formula  space group  theory  result
MoTaSi  P-62m, hexagonal  DFT-r2SCAN  cell volume V 137.1 Å³; number of formula units Z 3
Zr3MgN  Pmmm, orthorhombic  MACE-MPA-0 (machine-learned potential)  cell volume V 95.53 Å³; number of formula units Z 1; volume per atom 19.11 Å³